{"compound": "MnAuSn2", "space_group": "P-3m1", "method": "DFT (r2SCAN)", "bulk modulus B [GPa]": 71}
{"compound": "CrIr3", "space_group": "P63/mmc", "system": "(0001) surface, 4.3 Å film", "method": "PBEsol+SOC", "total magnetic moment per atom [μB/atom]": 0.44}
{"compound": "Mg8Rh4B", "space_group": "Fd-3m", "method": "DFT (r2SCAN)", "RMS Fermi speed [×10⁶ m/s]": 0.48, "logarithmic average phonon frequency ω_log [meV]": 15, "α²F(ω)/ω-weighted RMS phonon energy [meV]": 23, "product λ⟨ω²⟩ of electron-phonon coupling strength and mean-square phonon energy [meV²]": 210, "λ-weighted median phonon energy [meV]": 13, "high-energy cut-off of the phonon spectrum [meV]": 69}
{"compound": "C8H10Cu2I3NO2", "space_group": "P-1", "method": "r2SCAN+rVV10", "average QTAIM atomic volume of N [Å^3]": 11.2, "average QTAIM atomic volume of H [Å^3]": 6.2, "average QTAIM atomic volume of Cu [Å^3]": 15.1, "average QTAIM atomic volume of C [Å^3]": 9.5, "average QTAIM atomic volume of O [Å^3]": 15.8, "average QTAIM atomic volume of I [Å^3]": 45.8}